Computed values

Formula & Symmetry & Functional & Result \\
\hline
AlRhTm & Pnma & r2SCAN & cell volume V 220.4 Å³; number of formula units Z 4 \\
IrGe & Pnma & HSE06 & cell volume V 123.0 Å³; number of formula units Z 4; volume per atom 15.38 Å³ \\
CaPd2Ge2 & I4/mmm & PET-OMat-S (machine-learned potential) & cell volume V (Z = 2) 193.5 Å³ \\
Sn2GaPd9 & I4mm & r2SCAN & cell volume V (24 atoms) 373.7 Å³ \\
KRbH2Cl4 & I422 & r2SCAN-L & cell volume V (16 atoms) 387.0 Å³; volume per atom 24.19 Å³ \\
NiCo5Rh4 & P-6m2 & MACE-MPA-0 (machine-learned potential) & cell volume V (10 atoms) 125.7 Å³ \\
Zn3CdO4 & Amm2 & AM05 & cell volume V 216.8 Å³; number of atoms in the cell 16; volume per atom 13.55 Å³ \\
ScPd & Pm-3m & BLYP & cell volume V 37.64 Å³; number of formula units Z 1; volume per atom 18.82 Å³ \\
Al2In3P2As3 & Cm & r2SCAN & cell volume V 501.0 Å³; number of formula units Z 2; volume per atom 25.05 Å³ \\
AsGaSe2Te & R3m & r2SCAN+D3(BJ) & cell volume V (hexagonal axes) 357.8 Å³; number of formula units Z 3 \\
B2 PdAl & Pm-3m & vdW-DF3-opt2 & cell volume V 28.61 Å³; number of formula units Z 1; volume per atom 14.31 Å³ \\
α-strontium uranate & - & N12 & cell volume V (hexagonal axes, Z = 3) 243.0 Å³; volume per atom 13.50 Å³ \\